{"compound": "Li2AgBi3Se6", "space_group": "C2/m", "method": "DFT-r2SCAN", "unit cell volume (Z = 2) [Å³]": 589.2}